Computed values

When CsCuZnTiSe4 [P2] is calculated with HSEsol, of the electrons alone, at long wavelengths, the refractive index anisotropy (Δn) is 0.354 and the index of refraction is 2.081.
We ran r2SCAN, of the electrons alone, at long wavelengths on BaGa3AlThN6 [P1] and found that its refractive index anisotropy (Δn) is 0.074 and its index of refraction is 2.477.
We ran HSE06, of the electrons alone, at long wavelengths on BaAlBO4 [R3] and found that its refractive index anisotropy (Δn) is 0.026 and its index of refraction is 1.667.
When AgHg3Ti3NbO12 [R3] is calculated with r2SCANh, of the electrons alone, at long wavelengths, the refractive index anisotropy (Δn) is 0.015 and the index of refraction is 2.535.
When Cu2CdSiTeSe3 [Cm] is calculated with r2SCAN, of the electrons alone, at long wavelengths, the refractive index anisotropy (Δn) is 0.090 and the index of refraction is 3.019.
We ran r2SCANh, of the electrons alone, at long wavelengths on LiNbMoO6 [Pbcn] and found that its refractive index anisotropy (Δn) is 0.247 and its index of refraction is 2.135.
We ran r2SCAN, of the electrons alone, at long wavelengths on calcite-type gallium borate and found that its refractive index anisotropy (Δn) is 0.093 and its index of refraction is 1.860.
When LSO (Lu2SiO5) [C2/c] is calculated with HSE06, of the electrons alone, at long wavelengths, the refractive index anisotropy (Δn) is 0.031 and the index of refraction is 1.750.
We ran r2SCAN, of the electrons alone, at long wavelengths on Pb4MgSeS4 [C2/m] and found that its refractive index anisotropy (Δn) is 0.075 and its index of refraction is 3.391.
We ran r2SCAN, of the electrons alone, at long wavelengths on grossite (calcium dialuminate) and found that its refractive index anisotropy (Δn) is 0.035 and its index of refraction is 1.637. Experimentally, CaAl4O7 (C2/c) has a size of the birefringence of 0.035 (monoclinic, single crystal, at 589 nm) and a refractive index of 1.64 (single crystal, approximate, 0.4% Nd).
We ran HSE06, of the electrons alone, at long wavelengths on ZnTiWO6 [P3] and found that its refractive index anisotropy (Δn) is 0.364 and its index of refraction is 2.160.
When Na4Ca(CN2)3 [Im-3m] is calculated with r2SCAN, of the electrons alone, at long wavelengths, the refractive index anisotropy (Δn) is 0.000 and the index of refraction is 1.737.
When SbP2O7 [P21/c] is calculated with r2SCAN, of the electrons alone, at long wavelengths, the refractive index anisotropy (Δn) is 0.029 and the index of refraction is 1.719.